{"formula": "tetragonal ordered Mg0.4Cd0.2Zn0.4S", "sg": "I-4m2", "xc": "r²SCAN", "lattice thermal conductivity along a at 300 K by the Boltzmann equation in r2SCAN [W/(m K)]": 10.82, "lattice thermal conductivity along b at 300 K by the Boltzmann equation in r2SCAN [W/(m K)]": 10.82, "lattice thermal conductivity along c at 300 K by the Boltzmann equation in r2SCAN [W/(m K)]": 6.32, "free path beyond which half of the heat is carried at 300 K by the Boltzmann equation in r2SCAN [nm]": 94.3, "mean lattice thermal conductivity with one isotope of each element at 300 K by the Boltzmann equation in r2SCAN [W/(m K)]": 9.64, "share of the heat-carrying phonons' scattering that is by four-phonon collisions at 300 K by the Boltzmann equation in r2SCAN [%]": 12.0}
{"formula": "hexagonal MoS2", "sg": "P63/mmc", "case": "point defect F_S, growth conditions most conducive to defect formation", "xc": "r2SCAN+rVV10 with HSE06 band edges", "remark": "The perfect crystal gains by a distortion that a defect or a carrier set off in another calculation, so it is probably unstable at 0 K, and these numbers are for the undistorted form", "formation energy with Fermi level at valence band top (charge +1) [eV]": 0.60, "formation energy with Fermi level at valence band top (charge 0) [eV]": 1.36, "formation energy with Fermi level at valence band top (charge -1) [eV]": 3.10}